{"formula": "Ga2Se5", "sg": "Pnn2", "case": "bands: hse06, direction: fastest, kelvin: 300, field: 100, length: 50", "xc": "ensemble Monte Carlo (on r2SCAN's valleys corrected by HSE06)", "peak electron drift velocity [10⁷ cm/s]": 0.57, "E-field to attain 90% of max. electron velocity [kV/cm]": 81, "percentage fall in electron velocity from its maximum on doubling the field [%]": 15, "v_drift (electrons, F = 100 kV/cm) [10⁷ cm/s]": 0.56, "average energy per electron in an electric field of 100 kV/cm [eV]": 0.110, "transient electron drift velocity averaged over the initial 50 nm at 100 kV/cm [10⁷ cm/s]": 0.57}